First-principles data

ordered CsYbAs0.5P0.5 in No. 99 by r2SCAN+rVV10 → reflectance (450 nm) 25 %, reflectance (550 nm) 21 %, reflectance (633 nm) 17 %, reflectance (650 nm) 16 %
Cl6MnRbV in No. 5 by r2SCAN+U+rVV10 → volume 28 Å³ per atom
C8H18N4O6 in No. 14, at p = 1 GPa by HSE06+D3(BJ) → theoretical smallest direct gap 5.181 eV
ordered Hf0.5Ti0.5N in No. 123 by r2SCAN → width of hyperbolic range 0.00 eV, mean interband ε2 from 800 to 2500 nm 4.2
Ag2BaHfSe4 in No. 23 by r2SCAN+rVV10 and r2SCAN → largest longitudinal e 0.23 C/m², largest longitudinal d 13.2 pC/N, largest shear d 46.3 pC/N, size of hydrostatic d 0.0 pC/N, largest longitudinal g 110 mV m/N, largest thickness coupling k2 0.8 %
amorphous Ta16Si8.6Hf6.1O69.3 by r2SCAN+rVV10 (remark: a learned potential made the glass) → electronic dielectric constant 3.60, static dielectric constant 13.0
Cs2UO2Cl4 (dicesium uranyl tetrachloride) in No. 12 by r2SCAN shifted to the HSE06 gap+SOC → onset of direct absorption at 1 per μm 4.11 eV, theoretical onset above band gap 0.19 eV, onset of direct absorption at 10 per μm 4.37 eV, direct absorption at 589 nm 0.00 per μm, efficiency of an ideal solar cell 0.5 μm thick by direct absorption 0.0 %
Ba4Mn3TiO12 in R-3m by HSE06 → sizes of the largest moments within atomic spheres (Mn) 2.62 μB